Simulation summary

When Ta6Mo2W3Co [Immm] is calculated with HSE12, the volume of the unit cell is 390.8 Å³ and the number of formula units Z is 2.

When YVO4 (yttrium orthovanadate) [I4_1/amd] is calculated with DFT-LDA, the volume of the unit cell (Z = 4) is 305.8 Å³.

When Ba2N (dibarium nitride) [R-3m] is calculated with r2SCAN meta-GGA, the volume of the unit cell (hexagonal axes) is 320.2 Å³ and the number of atoms in the cell is 9.

We ran GGA-PBEsol on HfZr3Ni4Ge4 [Pm] and found that its volume of the unit cell is 181.8 Å³ and its number of formula units Z is 1.